First-principles data

Task: estimate the rev-vdW-DF2 result for orthorhombic I1 S1 Sc1 [Pmmn, no. 59].
Answer: volume of the unit cell 175.1 Å³ and number of formula units Z 2

Task: estimate the PBEsol result for Nb2V2C3 [R3m].
Answer: volume of the unit cell (hexagonal axes) 229.5 Å³, number of atoms in the cell 21 and volume per atom 10.93 Å³

Task: estimate the r²SCAN result for monoclinic ordered Sc0.5Al0.5N [C2/m, no. 12].
Answer: volume of the unit cell 159.3 Å³, number of atoms in the cell 16 and volume per atom 9.954 Å³

Q: What does MS1 give for tetragonal Fe2 Ru1 V1 [P4/mmm, no. 123] (remark: doubtful)?
A: The volume of the unit cell is 48.29 Å³ and the number of formula units Z is 1.

Q: What does PET-OMAD-S (machine-learned potential) give for Ga4AlP5 [I-4]?
A: The volume of the unit cell is 403.6 Å³ and the number of atoms in the cell is 20.

Task: estimate the HSE06 result for cubic As1 Au1 Sb1 [P213, no. 198].
Answer: volume of the unit cell 270.6 Å³ and number of atoms in the cell 12

Task: estimate the PBE0 result for half-Heusler GdPdBi.
Answer: volume of the unit cell 303.8 Å³, number of formula units Z 4 and volume per atom 25.32 Å³

Q: What does PBE give for hexagonal As4 Si3 [P63/m, no. 176]?
A: The volume of the unit cell is 357.4 Å³ and the number of formula units Z is 2.

Q: What does PBE+D3(BJ) give for hexagonal tin ditelluride [P63mc, no. 186]?
A: The volume of the unit cell (6 atoms) is 182.7 Å³.

Task: estimate the PBE result for tetragonal Lu1 O6 Sc2 Y1 [P4/mmm, no. 123].
Answer: volume of the unit cell 128.4 Å³, number of formula units Z 1 and volume per atom 12.84 Å³

Q: What does r²SCAN+rVV10 give for tetragonal Bi1 La2 [I4/mmm, no. 139]?
A: The volume of the unit cell (Z = 4) is 405.0 Å³.

Q: What does r²SCAN+U give for Cd3Mn5Cl16 [Cm]?
A: The volume of the unit cell (Z = 2) is 1165 Å³ and the volume per atom is 24.27 Å³.